DFT results

crystal & symmetry & method & remark & energy relative to the R-3m phase [meV/atom] \\
\hline
SiP & P63mc & PET-MAD-S 1.6 (machine-learned potential) & doubtful: it includes the strain energy of another functional's geometry & 274.3 \\